Task: estimate the r²SCAN result for Ir-193 Mossbauer data on tetragonal Ca-Ir-Ga compound CaIrGa3 in #107.
Answer: Ir isomer shift δ (vs. Ir metal) 0.68 mm/s

Q: What does r²SCAN+rVV10 give for pyroxene-type BiGaO3 (001) grown on orthorhombic Ta3N5 (110)?
A: The ideal work of separation (W_sep) is 1.57 J/m2, the shortest film–substrate distance is 1.94 Å and the interface dipole is 0.187 eV.

Task: estimate the GGA-PBEsol result for tetragonal copper aluminum sulfide CuAlS2 in #84.
Answer: θD from elastic constants 191.6 K

Q: What does SevenNet-l3i5 (machine-learned potential) give for hexagonal Ta4SiC2Sb in #187?
A: The volume is 15.0 Å3/atom.

Q: What does r²SCAN give for perovskite CuSeO3 (T/K = 300)?
A: The cubic force at classical thermal amplitudes (% of harmonic) is 16, the 4ph percentage of the scattering rate of heat-carrying modes is 6 and the percent of lattice heat conduction due to interband phonon tunneling is 6.

Task: estimate the r²SCAN result for hexagonal PrCo(CN)6 in #194.
Answer: hole effective mass in the ab plane 12 m₀ and mh* (∥ c) 2.6 m₀

Q: What does r²SCAN give for tetragonal Ca-Pd-Au compound CaPdAu2 in #123 (spin-unpolarized)?
A: The volume is 18.4 Å3/atom.

Q: What does HSE give for Cl in an interstitial position (Cl_i) in a-ZrSiO4 (site-averaged, electron reservoir at the VBM and atomic reservoir of Cl2 molecules) (remark: this method failed its lab check; a learned potential made the glass)?
A: The defect formation energy E_f in the +1 charge state is -1.29 eV, the defect formation energy E_f in the 0 charge state is 1.10 eV and the defect formation energy E_f in the -1 charge state is 2.66 eV.

Q: What does HSE give for orthorhombic CaHOF in #31?
A: The volume is 12.3 Å3/atom.

Q: What does r²SCAN give for tetragonal Zr-W-Mo compound ZrW4Mo5 in #123?
A: The calculated fundamental gap including spin–orbit effects is 0.00 eV.

Task: estimate the r²SCAN result for NaAg4F7 in P1.
Answer: average Bader charge of Na 0.90 e, average Bader charge of Ag 1.01 e and average Bader charge of F -0.71 e

Q: What does r²SCAN+rVV10 give for rhombohedral potassium scandium plutonium sulfide K4ScPu3S8 in #166?
A: The E_form is -1.99 eV per atom.

Q: What does vdW-DF2 give for Ta-site Al (Al_Ta) in rocksalt TaC (on 1 of 16 sublattice sites) (remark: doubtful)?
A: The substitutional energy is 1.42 eV.

Q: What does r²SCAN give for Sr2SiS4 in P21/m?
A: The volume is 24.6 Å3/atom.

Q: What does r²SCAN give for orthorhombic bismuth tantalum oxide BiTaO4 in #30?
A: The largest linear electro-optic coefficient is 11.7 pm/V, the maximum electro-optic figure of merit n³r is 148 pm/V and the maximum electro-optic figure of merit n³r/ε (ε along the field) is 5.04 pm/V.

Q: What does r²SCAN+rVV10 give for monoclinic Sn5Po6 in #12?
A: The Fermi-level DOS projected onto Sn 5s orbitals (per eV per Sn atom) is 0.26, the Fermi-level DOS projected onto Sn 5p orbitals (per eV per Sn atom) is 0.16 and the Fermi-level DOS projected onto Po 6p orbitals (per eV per Po atom) is 0.70.

Q: What does r²SCAN give for tetragonal Cd-Mn-Rh compound CdMn2Rh3 in #123?
A: The E_form is -0.32 eV per atom.

Q: What does WC give for RuO2 in P42/mnm (-0.75% biaxial strain in the (001) plane)?
A: The DOS near EF (about ±0.2 eV) is 0.568 states/eV per atom.

Task: estimate the r²SCAN result for Ca2Au in Pnma.
Answer: interband part of Im ε(ω) at a photon energy of 3 eV 2.4 and interband part of Im ε(ω) at a photon energy of 5 eV 5.2

Task: estimate the r²SCAN and r²SCAN+rVV10 result for triclinic ZnGa2TeSe3 in #1 (remark: signs depend on the cell's orientation).
Answer: electronic EO coefficient r41^el 3.46 pm/V, electronic EO coefficient r63^el 3.52 pm/V, electronic EO coefficient r52^el 3.43 pm/V, electronic EO coefficient r23^el 0.80 pm/V, electronic EO coefficient r11^el 0.60 pm/V and electronic EO coefficient r53^el 0.49 pm/V

Task: estimate the r²SCAN+rVV10 result for orthorhombic potassium zinc telluride K2ZnTe2 in #72.
Answer: rms vibrational amplitude of Te in the a direction at 298 K 0.148 Å, rms displacement u_rms of Te along [010] at T = 298 K 0.143 Å and root mean square atomic displacement (Te, ∥ c, 298 K) 0.131 Å

Q: What does HSE give for monoclinic cesium tin selenide Cs2SnSe3 in #12?
A: The calculated Eg is 2.81 eV.

Task: estimate the r²SCAN result for In6Al7 in R-3m.
Answer: absorption cross section per unit volume of a small sphere in water from 400 to 700 nm 2.1 μm²/μm³ and absorption cross section per unit volume of a small sphere in water from 700 to 1350 nm 0.53 μm²/μm³

Task: estimate the r²SCAN result for monoclinic Sr-Ga compound Sr5Ga4 in #12.
Answer: shear modulus G 14.9 GPa, Young's modulus 37.5 GPa, Poisson ratio 0.26, theoretical density 4.05 g cm⁻³, bulk modulus B 23.0 GPa and elastic anisotropy index Aᵁ 2.8